r2SCAN meta-GGA run on tetragonal B₂Be₅CSi [I4̄m2] finished: unit-cell volume (18 atoms) = 143.3 Å³, volume per atom = 7.960 Å³
mBEEF run on orthorhombic Ir₂ScTi [Cmmm] finished: unit-cell volume (8 atoms) = 123.8 Å³
GGA-PBEsol run on cubic Fe [Fm3̄m] (remark: doubtful) finished: unit-cell volume (4 atoms) = 39.49 Å³, volume per atom = 9.872 Å³
r²SCAN+rVV10 run on triclinic Cu₂FP [P1̄] finished: unit-cell volume = 1084 Å³, number of atoms in the cell = 80
SevenNet-0 (machine-learned potential) run on trigonal BiCu₃Mn₃Sb₂ [P3m1] finished: unit-cell volume (9 atoms) = 176.2 Å³
r²SCAN+D4 run on L12 Rh₃Th finished: unit-cell volume = 68.32 Å³, number of formula units Z = 1
PET-OMat-S (machine-learned potential) run on Ca3SSe2 [Immm] finished: unit-cell volume = 305.4 Å³, number of atoms in the cell = 12
r²SCAN+rVV10 run on monoclinic NSbSc [P2₁/m] finished: unit-cell volume (78 atoms) = 1390 Å³
PET-OMat-S (machine-learned potential) run on hexagonal Al₆Ga₂Mn [P6̄] finished: unit-cell volume = 145.4 Å³, number of formula units Z = 1
WC run on orthorhombic Mn₃NiZn₄ [Cmmm] finished: unit-cell volume (16 atoms) = 200.0 Å³
r2SCAN meta-GGA run on hexagonal CHfNNb [P6̄m2] finished: unit-cell volume = 91.72 Å³, number of atoms in the cell = 8
GGA-PBE run on L12 Fe3Pt [Pm-3m] finished: unit-cell volume (4 atoms) = 51.99 Å³
r2SCAN meta-GGA run on monoclinic Na₂O₆PaU [P2₁/c] finished: unit-cell volume = 285.6 Å³, number of atoms in the cell = 20, volume per atom = 14.28 Å³
r²SCAN+rVV10 run on Mg2ScTaO6 [R32] finished: unit-cell volume (hexagonal axes, Z = 6) = 663.6 Å³
HSE06 hybrid DFT run on tetragonal ordered AlP₀.₄As₀.₂Sb₀.₄ [I4̄m2] finished: unit-cell volume = 485.1 Å³, number of atoms in the cell = 20
GGA-PBEsol run on hexagonal MoN₃Ta₂ [P6̄2c] finished: unit-cell volume (Z = 2) = 132.4 Å³